Task: estimate the r2SCAN result for tetragonal Ni₂P (nickel phosphide) in I4/mcm (at a pressure of 8 GPa).
Answer: lowest optical phonon at the zone centre (negative if imaginary) 28.43 cm⁻¹